crystal & theory & result \\
\hline
Cmc21 Si2N2O(010) on P63/mmc AgCoO2(0001) & r2SCAN+rVV10 with HSE06 band edges & valence band discontinuity ΔE$_v$ (positive if higher in the film) -1.60 eV; conduction band discontinuity ΔE$_c$ (positive if higher in the film) 2.26 eV \\
V$_2$MoO$_8$ (010) [Cmm2] on a MoO$_3$ (100) [Pnma] substrate & r2SCAN+rVV10 with HSE06 band edges & valence band discontinuity ΔE$_v$ (positive if higher in the film) 1.92 eV; conduction band discontinuity ΔE$_c$ (positive if higher in the film) 0.66 eV \\
Ge (111) [Fd$\bar{3}$m] on a Rb$_2$PtC$_2$ (11$\bar{2}$0) [P$\bar{3}$m1] substrate & r2SCAN+rVV10 with HSE06 band edges & valence band discontinuity ΔE$_v$ (positive if higher in the film) 0.508 eV; conduction band discontinuity ΔE$_c$ (positive if higher in the film) -0.309 eV \\
AgCu$_2$PS$_4$ (110) [Pmn2$_1$] on a ScPtSb (100) [F$\bar{4}$3m] substrate & r2SCAN+rVV10 with HSE06 band edges & valence band discontinuity ΔE$_v$ (positive if higher in the film) -1.66 eV; conduction band discontinuity ΔE$_c$ (positive if higher in the film) 0.0574 eV \\
BP (110) [F$\bar{4}$3m] on a Si (110) [Fd$\bar{3}$m] substrate & r2SCAN+rVV10 with HSE06 band edges & valence band discontinuity ΔE$_v$ (positive if higher in the film) 0.09 eV; conduction band discontinuity ΔE$_c$ (positive if higher in the film) 0.92 eV \\
KLaO$_2$ (10$\bar{1}$4) [R$\bar{3}$m] on a MgIn$_2$S$_4$ (100) [Fd$\bar{3}$m] substrate & r2SCAN+rVV10 with HSE06 band edges & valence band discontinuity ΔE$_v$ (positive if higher in the film) 1.11 eV; conduction band discontinuity ΔE$_c$ (positive if higher in the film) 3.51 eV \\
Pm-3m Ca3BiN(110) on Cmce BaB2Se6(001) & r2SCAN+rVV10 with HSE06 band edges & valence band discontinuity ΔE$_v$ (positive if higher in the film) 1.47 eV; conduction band discontinuity ΔE$_c$ (positive if higher in the film) -0.411 eV \\
Rh$_2$S$_3$ (010) [Pbcn] on a SrTa$_4$O$_{11}$ (10$\bar{1}$2) [P6$_3$22] substrate & r2SCAN+rVV10 with HSE06 band edges & valence band discontinuity ΔE$_v$ (positive if higher in the film) 1.94 eV; conduction band discontinuity ΔE$_c$ (positive if higher in the film) -1.82 eV \\
CuGaTe$_2$ (110) [I$\bar{4}$2d] on a CuInSe$_2$ (110) [I$\bar{4}$2d] substrate & r2SCAN+rVV10 & valence band discontinuity ΔE$_v$ (positive if higher in the film) 0.38 eV \\
P4/nmm ThOTe(001) on Pnma CsPbBr3(010) & r2SCAN+rVV10 with HSE06 band edges & valence band discontinuity ΔE$_v$ (positive if higher in the film) 0.154 eV; conduction band discontinuity ΔE$_c$ (positive if higher in the film) -0.972 eV \\
AlInP$_2$ (001) [P$\bar{4}$m2] [zincblende (100)] on a BiOF (001) [P4/nmm] substrate & r2SCAN+rVV10 with HSE06 band edges & valence band discontinuity ΔE$_v$ (positive if higher in the film) 2.74 eV; conduction band discontinuity ΔE$_c$ (positive if higher in the film) 0.725 eV \\
LaNbO$_4$ (110) [C2/c] on a SrMoO$_4$ (101) [I4$_1$/a] substrate, lattice match 2 & r2SCAN+rVV10 with HSE06 band edges & valence band discontinuity ΔE$_v$ (positive if higher in the film) 0.738 eV; conduction band discontinuity ΔE$_c$ (positive if higher in the film) 0.817 eV \\